DFT results

Task: estimate the r2SCAN meta-GGA result for Mg4Au5In (space group #123).
Answer: elastic constant C11 104 GPa, elastic constant C12 79.8 GPa, elastic constant C13 80.2 GPa, elastic constant C33 111 GPa and elastic constant C66 44.8 GPa

Q: What does r2SCAN meta-GGA give for Ti2NiIr2AuAl2 (space group P-4m2)?
A: The elastic constant C11 is 251 GPa, the elastic constant C12 is 157 GPa, the elastic constant C13 is 176 GPa, the elastic constant C33 is 283 GPa, the elastic constant C44 is 93.3 GPa and the elastic constant C66 is 113 GPa.

Task: estimate the r2SCAN meta-GGA result for Be2SnSiP4 (space group I-4).
Answer: elastic constant C16 0.5 GPa

Q: What does r²SCAN+U give for FeO (iron(II) oxide) (space group #15)?
A: The elastic constant C11 is 247 GPa, the elastic constant C12 is 118 GPa, the elastic constant C13 is 127 GPa, the elastic constant C22 is 305 GPa, the elastic constant C23 is 111 GPa and the elastic constant C33 is 227 GPa.

Q: What does r2SCAN meta-GGA give for TaRhPd2 (space group #123)?
A: The elastic constant C11 is 365 GPa, the elastic constant C12 is 214 GPa, the elastic constant C13 is 176 GPa, the elastic constant C33 is 368 GPa, the elastic constant C44 is 139 GPa and the elastic constant C66 is 163 GPa.

Task: estimate the r2SCAN meta-GGA result for SmEuCuS3 (space group #62).
Answer: elastic constant C44 42.7 GPa, elastic constant C55 27.5 GPa and elastic constant C66 37.4 GPa

Task: estimate the r2SCAN meta-GGA result for Au5Al2 (space group #15).
Answer: elastic constant C11 170 GPa, elastic constant C12 126 GPa, elastic constant C13 113 GPa, elastic constant C22 168 GPa, elastic constant C23 112 GPa and elastic constant C33 151 GPa

Task: estimate the r2SCAN meta-GGA result for CaHf(PO4)2 (space group #12).
Answer: elastic constant C46 15.7 GPa

Q: What does r²SCAN+rVV10 give for PtIrTe4 (space group #10)?
A: The elastic constant C46 is -9.9 GPa.

Task: estimate the r2SCAN meta-GGA result for LiAlP4O12 (space group #60).
Answer: elastic constant C11 138 GPa, elastic constant C12 56.7 GPa, elastic constant C13 29.3 GPa, elastic constant C22 92.7 GPa, elastic constant C23 13.0 GPa and elastic constant C33 72.1 GPa

Q: What does r2SCAN meta-GGA give for Fe2Ir (space group #63)?
A: The elastic constant C11 is 333 GPa, the elastic constant C12 is 167 GPa, the elastic constant C13 is 188 GPa, the elastic constant C22 is 368 GPa, the elastic constant C23 is 94.3 GPa and the elastic constant C33 is 400 GPa.

Task: estimate the r2SCAN meta-GGA result for Sr5Ga2 (space group #15).
Answer: elastic constant C11 33.8 GPa, elastic constant C12 12.4 GPa, elastic constant C13 11.4 GPa, elastic constant C22 30.0 GPa, elastic constant C23 18.0 GPa and elastic constant C33 28.6 GPa

Q: What does r2SCAN meta-GGA give for Mo3NiB3 (space group #63)?
A: The elastic constant C11 is 543 GPa, the elastic constant C12 is 230 GPa, the elastic constant C13 is 201 GPa, the elastic constant C22 is 554 GPa, the elastic constant C23 is 163 GPa and the elastic constant C33 is 586 GPa.

Q: What does r²SCAN+rVV10 give for Y6Sb2PTe3 (space group #12)?
A: The elastic constant C44 is 72.6 GPa, the elastic constant C55 is 34.8 GPa, the elastic constant C66 is 31.0 GPa, the elastic constant C15 is 15.9 GPa, the elastic constant C25 is -8.9 GPa and the elastic constant C35 is -6.6 GPa.

Q: What does r²SCAN+rVV10 give for C14H10N2NiO4S4 (space group #2)?
A: The elastic constant C24 is -4.9 GPa, the elastic constant C25 is -4.2 GPa, the elastic constant C26 is -1.1 GPa, the elastic constant C34 is -24.3 GPa, the elastic constant C35 is -38.4 GPa and the elastic constant C36 is 16.7 GPa.

Task: estimate the r2SCAN meta-GGA result for BaNbF7 (space group #11).
Answer: elastic constant C44 20.8 GPa, elastic constant C55 32.7 GPa, elastic constant C66 23.2 GPa, elastic constant C15 -2.0 GPa, elastic constant C25 -3.5 GPa and elastic constant C35 10.1 GPa